Calculated properties

1. LiGdO2 in Pnma: r2SCAN meta-GGA average gadolinium spin moment with its induced spin polarisation included 7 Bohr magnetons
2. CuCoV2O7 in #1: r²SCAN+U average copper spin moment with its induced spin polarisation included 1 Bohr magnetons, average cobalt spin moment with its induced spin polarisation included 3 Bohr magnetons
3. TiCuIn in #63: r2SCAN meta-GGA average titanium spin moment with its induced spin polarisation included 0.63 Bohr magnetons
4. Sr2CoMoO6 in #225: r²SCAN+U average cobalt spin moment with its induced spin polarisation included 3 Bohr magnetons
5. YMnW2O8 in #1: r2SCAN meta-GGA average manganese spin moment with its induced spin polarisation included 4.84 Bohr magnetons
6. CuCrTiS4 in Cm: r2SCAN meta-GGA average chromium spin moment with its induced spin polarisation included 3 Bohr magnetons
7. HoCu3Fe4O12 in #204: r2SCAN meta-GGA average iron spin moment with its induced spin polarisation included 4.63 Bohr magnetons
8. BaZnMnTe3 in #63: r²SCAN+rVV10 average manganese spin moment with its induced spin polarisation included 5 Bohr magnetons
9. CrS2IO8 in #12: r²SCAN+U average chromium spin moment with its induced spin polarisation included 3 Bohr magnetons
10. Sr2NiFeO6 in #225: r2SCAN meta-GGA average iron spin moment with its induced spin polarisation included 4.56 Bohr magnetons
11. Ti6IrGa in #200: r2SCAN meta-GGA average titanium spin moment with its induced spin polarisation included 0.61 Bohr magnetons
12. Ag2RuF6 in #136: r2SCAN meta-GGA average ruthenium spin moment with its induced spin polarisation included 2 Bohr magnetons